DFT results

[hybrid DFT (HSE06)] Fr2NaVF6 (C2/m): calculated band gap = 3.58 eV
[DFT (r2SCAN)] orthorhombic AlCo2Zr2 (Immm): calculated band gap = 0.00 eV
[DFT (r2SCAN)] NiCu (Pm-3m): calculated band gap = 0.00 eV
[DFT (r2SCAN)] Ni3AgN (Pm-3m), -3% biaxial strain in the (001) plane: calculated band gap = 0.00 eV
[hybrid DFT (HSE06)] rhombohedral BrHPaS (R3m): calculated band gap = 2.10 eV
[r2SCAN+rVV10] K3Ac3PuSe8 (R-3m): calculated band gap = 0.80 eV
[DFT (r2SCAN)] Ni3ZrS3 (R-3): calculated band gap = 0.00 eV
[DFT (r2SCAN)] orthorhombic LaNiZn (Pnma): calculated band gap = 0.00 eV
[r2SCAN+U+rVV10] monoclinic Cl6TiV2 (C2/m): calculated band gap = 2.14 eV
[hybrid DFT (HSE06)] triclinic C20H17NO2 (P1): calculated band gap = 3.28 eV
[HSE06 with spin-orbit coupling] tetragonal Au2CuTaTe4 (P-42m): calculated band gap = 1.33 eV
[GLLB-SC] trigonal Ga2In4SSe5 (P3m1), at 8 GPa: calculated band gap = 1.36 eV
[hybrid DFT (HSE06)] tetragonal Ag3Ga2InSe6 (I-4): calculated band gap = 1.26 eV
[hybrid DFT (HSE06)] ZnGa2SnP4 (Pmn21): calculated band gap = 1.79 eV
[hybrid DFT (HSE06)] monoclinic GeO12PbTi2W2 (Pc): calculated band gap = 2.64 eV
[hybrid DFT (HSE06)] Na2Ba2SrAl4F20 (P21/c): calculated band gap = 9.65 eV
[DFT (r2SCAN)] tetragonal La5RuTe4(001) surface (I4/m), 6.4 Å film: calculated band gap = 0.00 eV
[hybrid DFT (HSE06)] orthorhombic LiNaTe (Pnma): calculated band gap = 3.23 eV
[hybrid DFT (HSE06)] bixbyite O3Y2, on the r2SCAN structure: calculated band gap = 5.65 eV [expt.: band gap = 5.6 eV (cubic)]
[DFT (r2SCAN)] CaNiPt2 (R-3m): calculated band gap = 0.00 eV
[hybrid DFT (HSE06)] Fr4TlCl5 (I4): calculated band gap = 5.12 eV
[DFT (LDA)] orthorhombic Pb3Se3SnTe (Amm2), -3% biaxial strain in the (001) plane, other dimensions held: calculated band gap = 0.00 eV
[OFR2] rhombohedral ordered Zr0.5Ti0.5Sb (R-3m): calculated band gap = 0.00 eV
[hybrid DFT (HSE06)] C11H16Cl3N5Pd (P-1): calculated band gap = 3.86 eV